Calculated properties

[SevenNet-l3i5 (machine-learned potential)] AlGa2N3 in Cm, no. 8: conventional cell volume (Z = 4) = 272.6 Å³
[BEEF-vdW] CaPtGe in P213: unit cell volume = 280.7 Å³, number of atoms in the cell = 12